DFT results

AsPTe3 [Cm, #8] was studied in HSE06+D3(BJ), where its unit cell volume equals 512.4 Å³, its number of atoms in the cell equals 20 and its volume per atom equals 25.62 Å³.